First-principles data

Crystal	Symmetry	Theory	Electronic dielectric constant calculated with PBEsol
Bi2Mo2O9	Pbcn	PBEsol, on the structure from r²SCANh	6.14